Calculated properties

Crystal; Space group; Theory; Permittivity at 633 nm (ε1); Permittivity at 633 nm (ε2)
YNi₄Sb₂; P4₂/mnm, tetragonal; DFT-r2SCAN; -1.2; 16
Au₂AgIn; Pmmn, orthorhombic; DFT-r2SCAN; -13; 12
RhPt₃Al; Cmcm, orthorhombic; DFT-r2SCAN; -8.4; 31
Ba₂Pt₆SnB; R3̄m, rhombohedral; DFT-r2SCAN; -0.37; 18